Crystal	Symmetry	Functional	Result
monoclinic KCuVBr₅	C2/c, no. 15	r2SCAN+U+rVV10	electron mass (along b) 1.7 m_e; electron mass (at 9° from [101]) 3.5 m_e; electron mass (at 16° from [10−1]) 6.2 m_e
rhombohedral Ba₄Ru₂WO₁₂	R3m, no. 160	r2SCAN	electron mass (in the ab plane) 2.0 m_e
triclinic C₁₂H₂₄Cl₂CuMn₂N₄O₈	P-1, no. 2	r2SCAN+rVV10	electron mass (along [110]) 9.4 m_e
rhombohedral sodium yttrium sulfide (NaYS₂)	R-3m, no. 166	r2SCAN	electron mass (in the ab plane) 0.52 m_e; electron mass (along c) 0.74 m_e
monoclinic C₁₀H₁₆O₅	P2₁, no. 4	r2SCAN+rVV10	electron mass (at 2° from the normal to the bc plane) 11 m_e; electron mass (along b) 13 m_e
triclinic dirubidium tetraborate (Rb₂B₄O₇)	P-1, no. 2	r2SCAN	electron mass (at 11° from [110]) 0.57 m_e; electron mass (at 26° from the normal to the bc plane) 0.59 m_e; electron mass (at 7° from the normal to the ab plane) 0.65 m_e
triclinic C₂₀H₃₆Cl₂CuN₁₂O₈	P-1, no. 2	r2SCAN+rVV10	electron mass (along a) 9.7 m_e
CdMn(CO3)2	R-3	r2SCAN+U	electron mass (in the ab plane) 0.57 m_e; electron mass (along c) 4.0 m_e
tetragonal K₄AtO₅	I4, no. 79	r2SCAN	electron mass (in the ab plane) 4.0 m_e; electron mass (along c) 24 m_e
monoclinic TlIn₂GaBr₄	P2/m, no. 10	r2SCAN+rVV10	electron mass (along b) 0.27 m_e; electron mass (at 3° from [101]) 0.31 m_e; electron mass (at 2° from [10−1]) 0.35 m_e
TbCrTeO6	P-31c	r2SCAN+U	electron mass (in the ab plane) 0.88 m_e; electron mass (along c) 1.1 m_e
orthorhombic NaAuThTe₃	Cmcm, no. 63	r2SCAN+rVV10	electron mass (along a) 0.45 m_e; electron mass (along b) 0.92 m_e; electron mass (along c) 1.7 m_e